Calculated properties

SevenNet-l3i5 (machine-learned potential) predicts that AlMn2Ta (Fm-3m, no. 225) has a volume of the conventional unit cell of 215.2 Å³ and a number of formula units Z of 4. DFT (PBE) gives Ga4In2PSb3As2 (Pm, no. 6) a volume of the conventional unit cell of 338.7 Å³, a number of atoms in the cell of 12 and a volume per atom of 28.23 Å³. DFT (r2SCAN) predicts that LiGaPO4F (P-1, no. 2) has a volume of the conventional unit cell of 166.6 Å³ and a number of formula units Z of 2. DFT (r2SCAN) predicts that Lu8O8H5F3 (R3m, no. 160) has a volume of the conventional unit cell (hexagonal axes) of 864.5 Å³, a number of atoms in the cell of 72 and a volume per atom of 12.01 Å³. WC predicts that TaSi (Fm-3m, no. 225) has a volume of the conventional unit cell of 133.6 Å³ and a number of formula units Z of 4. DFT (r2SCAN) predicts that KGeIO6 (P312, no. 149) has a volume of the conventional unit cell of 132.5 Å³ and a number of formula units Z of 1. DFT (PBE) gives Mn4CdCu3O12 (Im-3, no. 204) a volume of the conventional unit cell of 380.4 Å³, a number of atoms in the cell of 40 and a volume per atom of 9.510 Å³. DFT (LDA) gives Mn3Sn (P4mm) a volume of the conventional unit cell (4 atoms) of 52.44 Å³ and a volume per atom of 13.11 Å³. DFT (r2SCAN) predicts that CoKCs2C6N6 (Fm-3m, no. 225) has a volume of the conventional unit cell of 1514 Å³ and a number of atoms in the cell of 64. DFT (r2SCAN) gives W4Nb5 (I4/mmm, no. 139) a volume of the conventional unit cell (18 atoms) of 305.3 Å³. DFT (PBEsol) gives TiCsTe2 (C2/c, no. 15) a volume of the conventional unit cell of 635.2 Å³ and a number of formula units Z of 4. r2SCAN+D3 gives colquiriite-type AlSrLiF6 a volume of the conventional unit cell of 225.7 Å³ and a number of formula units Z of 2. DFT (LDA) predicts that AuMg (P4/nmm, no. 129) has a volume of the conventional unit cell of 69.93 Å³ and a number of atoms in the cell of 4. MACE-MPA-0 (machine-learned potential) predicts that SrBa2Cl6 (P-62m, no. 189) has a volume of the conventional unit cell of 259.0 Å³ and a number of formula units Z of 1. DFT (r2SCAN) predicts that Sc2Mg2BaN4 (C2/m, no. 12) has a volume of the conventional unit cell of 262.3 Å³ and a number of formula units Z of 2. SevenNet-0 (machine-learned potential) predicts that Ti2ScKO6 (Pmm2, no. 25) has a volume of the conventional unit cell of 130.1 Å³ and a number of formula units Z of 1.